Computed values

Ti6IrGa (space group Pm-3) by DFT (r2SCAN) → Ti spin moment magnitude (with SOC) 0.46 Bohr magnetons, total spin mag. moment incl. SO coupling 3.79 μB per formula unit
tetragonal Y$_{8}$SiBi$_{5}$ (space group I-4, No. 82) by r2SCAN+rVV10 → Y spin moment magnitude (with SOC) 0.28 Bohr magnetons, total spin mag. moment incl. SO coupling 4.83 μB per formula unit
trigonal Sr$_{3}$Mn$_{2}$UO$_{9}$ (space group P-3m1, No. 164) by r2SCAN+U → Mn spin moment magnitude (with SOC) 3.47 Bohr magnetons, U spin moment magnitude (with SOC) 0.15 Bohr magnetons, total spin mag. moment incl. SO coupling 7.98 μB per formula unit
Fe2PdPt6 (space group C2/m) by DFT (r2SCAN) → Fe spin moment magnitude (with SOC) 3.48 Bohr magnetons, Pd spin moment magnitude (with SOC) 0.25 Bohr magnetons, Pt spin moment magnitude (with SOC) 0.29 Bohr magnetons, total spin mag. moment incl. SO coupling 8.67 μB per formula unit
MnVTe4 (space group P2/m) by r2SCAN+rVV10 → Mn spin moment magnitude (with SOC) 3.58 Bohr magnetons, V spin moment magnitude (with SOC) 1.76 Bohr magnetons, Te spin moment magnitude (with SOC) 0.16 Bohr magnetons, total spin mag. moment incl. SO coupling 4.68 μB per formula unit
triclinic WTeCl$_{9}$ (space group P-1, No. 2) by r2SCAN+U+rVV10 → W spin moment magnitude (with SOC) 0.58 Bohr magnetons, total spin mag. moment incl. SO coupling 0.95 μB per formula unit
tetragonal FePt$_{5}$ (space group P4/mmm, No. 123) by DFT (r2SCAN) → Fe spin moment magnitude (with SOC) 3.33 Bohr magnetons, total spin mag. moment incl. SO coupling 4.33 μB per formula unit
TaCo2Cu (space group I4/mmm) by DFT (r2SCAN) → Co spin moment magnitude (with SOC) 1.36 Bohr magnetons